{"formula": "SmTlTe₂", "sg": "R3̄m", "xc": "rMS-RPBEl", "remark": "doubtful: it includes the strain energy of another functional's geometry", "enthalpy of formation [eV per atom]": -0.97}
{"formula": "RbKPo", "sg": "I4̄m2", "xc": "DFT (PBEsol)", "V/N [Å^3/atom]": 50.4}
{"formula": "RuCd₂H₆", "sg": "Fm3̄m", "xc": "hybrid DFT (HSE06)", "theoretical energy gap [eV]": 3.92}
{"formula": "Pm-3n Mo3Ge(110) on F-43m InP(110)", "xc": "r2SCAN+rVV10 with HSE06 band edges", "remark": "this method failed a lab check: a barrier's change between two metals on one substrate", "n-type Schottky barrier height [eV]": 0.44, "p-type Schottky barrier height [eV]": 0.94}
{"formula": "LuNiO₂", "sg": "P6₃/mcm", "xc": "r2SCAN+U", "bulk modulus K [GPa]": 135}
{"formula": "Sr₂Pd₃GaSn₄", "sg": "P4̄m2", "xc": "DFT (r2SCAN)", "hyperbolic spectral bandwidth Δ(ħω) [eV]": 0.00, "mean imaginary part of the interband dielectric function from 800 to 2500 nm": 36}
{"formula": "SrGaN", "sg": "P4/nmm", "case": "temperature: 100", "xc": "Boltzmann equation in the hybrid HSE06", "average fractional linewidth Γ/ω at T = 100 K from the HSE06 phonon BTE [%]": 0.58, "HSE06 BTE fraction of phonon thermal conductivity arising from intermode tunneling at 100 K [%]": 0.38}
{"formula": "Mn₃Fe₃Ge₂", "sg": "P6̄m2", "xc": "DFT (r2SCAN)", "logarithmic volume derivative of the magnetic moment": 0.98, "bulk modulus [GPa]": 107}
{"formula": "RbK₄At₅", "sg": "Immm", "xc": "r2SCAN+rVV10", "enthalpy of formation [eV per atom]": -1.49}
{"formula": "Sc₄SiTe₃", "sg": "R3̄m", "xc": "DFT (r2SCAN)", "enthalpy of formation [eV per atom]": -1.18}
{"formula": "MgIn3AsSe4", "sg": "R3m", "xc": "r2SCAN+rVV10", "total magnetic moment per atom [μB per atom]": 0.00}
{"formula": "LiTlHPO₃", "sg": "C2", "case": "electrons as charge carriers", "xc": "HSE06 + spin-orbit coupling", "Seebeck coefficient at 900 K and a carrier concentration of 1e+18 cm⁻³ [μV K⁻¹]": -781, "Seebeck coefficient at 900 K and a carrier concentration of 1e+19 cm⁻³ [μV K⁻¹]": -583, "Seebeck coefficient at 900 K and a carrier concentration of 1e+20 cm⁻³ [μV K⁻¹]": -384, "Seebeck coefficient at 900 K and a carrier concentration of 1e+21 cm⁻³ [μV K⁻¹]": -184}
{"formula": "double-layer ZrSe₂", "xc": "r2SCAN+rVV10", "out-of-plane interlayer stiffness [GPa/nm]": 60.1, "shear stiffness [GPa/nm]": 17.4, "vertical distance between the layers' facing surface atoms [Å]": 3.065}
{"formula": "Hf4As3P", "sg": "P-3m1", "xc": "DFT (r2SCAN)", "reflectivity for light of wavelength 450 nm [%]": 40, "reflectivity for light of wavelength 550 nm [%]": 49, "reflectivity for light of wavelength 633 nm [%]": 52, "reflectivity for light of wavelength 650 nm [%]": 53}
{"formula": "Sr2SnTe3", "sg": "Immm", "xc": "r2SCAN + spin-orbit coupling", "valence-band spin splitting [meV]": 0.00, "valence-band spin-splitting constant [eV Å]": 0.00, "energy separation of the spin-split conduction bands [meV]": 0.00, "SOC-induced spin-splitting parameter α (conduction band) [eV Å]": 0.00}
{"formula": "Ag₂CoSiTe₄", "sg": "I4̄", "xc": "DFT (PBEsol)", "remark": "not the ground state", "average DOS within approximately ±0.2 eV of the Fermi level [states/eV per atom]": 0.545, "spin polarisation in the vicinity of the Fermi level [%]": -27.54, "maximum atom-resolved spin moment [Bohr magnetons]": 1.699}
{"formula": "Ba₆Os₂ON₆", "sg": "R3̄", "xc": "DFT (r2SCAN)", "bulk resistivity times mean free path along the axis where the product is largest [×10⁻¹⁶ Ω m²]": 192, "current spin polarisation P [%]": 100}
{"formula": "Sr₃TiGe₂O₉", "sg": "P3̄m1", "xc": "DFT (r2SCAN)", "bulk modulus K [GPa]": 193}
{"formula": "Li₂Yb₅O₄(BO₃)₃", "sg": "P2₁/m", "xc": "DFT (r2SCAN)", "size of the spin moment per ytterbium atom with spin-orbit interaction included [Bohr magnetons]": 0.85, "total spin moment M_spin with spin–orbit coupling (SOC) [μB per formula unit]": 1.83}
{"formula": "LaScPd₂Sn₂", "sg": "P3̄m1", "xc": "DFT (r2SCAN)", "g(EF) [per eV per atom]": 0.35}
{"formula": "BaSn₃O₄", "sg": "P6̄2c", "case": "iron interstitial defect", "xc": "the study of a defect (r2SCAN, against HSE06's band edges)", "E_f(defect) at EF = (EV + EC)/2 for the most favorable chemical potentials [eV]": 2.43, "interstitial E_f at EF = Eg/2 (elemental chemical potential) [eV]": 2.34}
{"formula": "MgSe", "sg": "R3m", "case": "-0.8% uniaxial strain along [1-100]", "xc": "PET-MAD-S 1.6+D3(BJ) (machine-learned potential)", "V/N [Å^3/atom]": 25.9}
{"formula": "Au₂CuAsO₄", "sg": "P1", "xc": "PBE0", "theoretical min. direct gap [eV]": 2.123}
{"formula": "TlPu₃Br₈", "sg": "R3̄m", "xc": "r2SCAN+U", "V/N [Å^3/atom]": 43.7}
{"formula": "MnCo₃", "sg": "Fm3̄m", "xc": "DFT (r2SCAN)", "g(EF) [per eV per atom]": 0.65}
{"formula": "Y₂NiGa₇", "sg": "P4mm", "xc": "DFT (r2SCAN)", "hyperbolic spectral bandwidth Δ(ħω) [eV]": 0.00, "mean imaginary part of the interband dielectric function from 800 to 2500 nm": 50}
{"formula": "RbNa₂Sn₂I₇", "sg": "Imm2", "xc": "r2SCAN+rVV10", "average partial charge on rubidium by Bader partitioning [e]": 0.89, "average partial charge on sodium by Bader partitioning [e]": 0.86, "average partial charge on tin by Bader partitioning [e]": 0.96, "average partial charge on iodine by Bader partitioning [e]": -0.65}
{"formula": "La₄RuSn", "sg": "C2/c", "xc": "DFT (r2SCAN)", "enthalpy of formation [eV per atom]": -0.50}
{"formula": "HfZnAl2", "sg": "P4/mmm", "xc": "DFT (PBEsol)", "total magnetic moment per atom [μB per atom]": 0.00}
{"formula": "B3 beryllium selenide", "xc": "GW (G0W0 from r2SCAN)", "theoretical smallest direct gap [eV]": 6.06, "QP renormalization factor Z_VBM": 0.81, "Z factor at the conduction band edge": 0.83, "theoretical band gap with SOC [eV]": 4.14, "theoretical lowest direct bandgap including spin-orbit interaction [eV]": 5.92, "experiment": "smallest direct gap = 5.5 eV (zincblende, direct gap at zone centre), band gap = 4.0 eV"}
{"formula": "Y₈As₃S₄", "sg": "C2/m", "xc": "DFT (r2SCAN)", "elastic constant C11 [GPa]": 199, "elastic constant C12 [GPa]": 27.6, "elastic constant C13 [GPa]": 28.6, "elastic constant C22 [GPa]": 193, "elastic constant C23 [GPa]": 29.0, "elastic constant C33 [GPa]": 192}
{"formula": "PtP₂S₆", "sg": "C2", "case": "calculated at 600 K", "xc": "r2SCAN+rVV10", "50% thermal conductivity accumulation frequency [cm⁻¹]": 46, "90% thermal conductivity accumulation frequency [cm⁻¹]": 83}